Computed values

DFT-r2SCAN predicts that Ca2Rh3Pt (R-3m) has a cell volume V (hexagonal axes) of 321.9 Å³ and a number of atoms in the cell of 18.
DFT-PBE gives MgCdZnSe3 (P3m1) a unit cell volume of 320.7 Å³ and a number of atoms in the cell of 12.
AM05 gives IrNi3 (Pm-3m) a cell volume of 45.07 Å³ and a number of formula units Z of 1.
DFT-HSE06 predicts that Ca2PtNi3 (R-3m) has a volume of the conventional unit cell (hexagonal axes) of 289.7 Å³ and a number of atoms in the cell of 18.
r2SCAN+rVV10 predicts that InAl2BiSb2 (P3m1) has a unit cell volume (6 atoms) of 190.9 Å³.
DFT-r2SCAN gives Ti3Nb2Mo (P2_1/m) a cell volume V of 203.8 Å³, a number of atoms in the cell of 12 and a volume per atom of 16.98 Å³.
DFT-PBEsol predicts that Nb3CoAl3Ga2 (P-62m) has a unit-cell volume (Z = 1) of 136.0 Å³ and a volume per atom of 15.11 Å³.
DFT-PBEsol gives Fe6TlGe (P4/mmm) a unit cell volume (8 atoms) of 100.5 Å³ and a volume per atom of 12.56 Å³.
PET-OMat-S (machine-learned potential) gives AlO (Immm) a unit cell volume of 103.9 Å³ and a number of formula units Z of 4.
PBE+D3(BJ) gives Sb4Se3Te3 (Pm) a volume of the unit cell of 583.6 Å³, a number of formula units Z of 2 and a volume per atom of 29.18 Å³.
DFT-r2SCAN predicts that LiBaN (P6_3/mmc) has a conventional cell volume of 102.2 Å³, a number of formula units Z of 2 and a volume per atom of 17.04 Å³.
DFT-r2SCAN gives orthorhombic FeAlO3 a volume of the unit cell of 392.8 Å³ and a number of formula units Z of 8.
PET-MAD-S 1.6 (machine-learned potential) gives LiAlSe2 (Pmm2) a unit cell volume (4 atoms) of 91.75 Å³.
PET-OMat-S (machine-learned potential) predicts that Ti2V2Si3Ge (Pmmm) has a volume of the conventional unit cell of 113.7 Å³ and a number of formula units Z of 1.
WC gives ordered Sc0.25Ga0.5Al0.25N (Pmm2) a unit-cell volume of 96.45 Å³ and a number of atoms in the cell of 8.
DFT-PBEsol gives rock-salt InN (Fm-3m) (remark: doubtful) a unit-cell volume of 100.6 Å³ and a number of atoms in the cell of 8.